Calculated properties

Calculations on Bi2SrO6 in P-31m with G0W0 from r2SCAN (with r2SCAN's spin-orbit coupling added) yield a calculated minimum direct gap minus fundamental gap from G0W0 with spin-orbit coupling of 0.21 eV.